According to DFT (PBE), trigonal ordered Mg0.25Zn0.75O (P3m1, #156) has a unit cell volume (8 atoms) of 98.35 Å³.

At the MACE-MPA-0+D3(BJ) (machine-learned potential) level, LaPbSbO6 (P312) shows a conventional cell volume of 135.1 Å³ and a number of formula units Z of 1.

At the r²SCAN+rVV10 level, rhombohedral AlSbTe3 (R3m, #160) shows a unit cell volume (hexagonal axes) of 498.6 Å³ and a number of atoms in the cell of 15.

According to DFT (PBEsol), orthorhombic W2CuPd3 (Pmm2, #25) has a volume of the conventional unit cell of 85.27 Å³ and a number of atoms in the cell of 6.